When BaGd2S4 [Pnma] is calculated with r²SCAN+rVV10, the electron DOS effective mass is 0.63 m_0, the effective density of states in the conduction band at 300 K is 1.3e+19 cm⁻³, the energy distance to the next-lowest conduction band with the same spin orientation is 0.23 eV, the hole effective mass is 1.2 m_0, the hole DOS mass mdh is 1.5 m_0 and the effective density of states in the valence band at 300 K is 4.8e+19 cm⁻³.

When La3AgSiS7 [P6_3] is calculated with r2SCAN, the electron DOS effective mass is 2.0 m_0, the effective density of states in the conduction band at 300 K is 7.1e+19 cm⁻³, the splitting between the lowest and second-lowest conduction bands is 0.42 eV, the hole effective mass is 2.4 m_0, the hole DOS mass mdh is 3.4 m_0 and the effective density of states in the valence band at 300 K is 1.5e+20 cm⁻³.